Simulation summary

We ran DFT-PBE on Heusler Ru2MnSi [Fm-3m] and found that its enthalpy of formation is -0.45 eV atom⁻¹.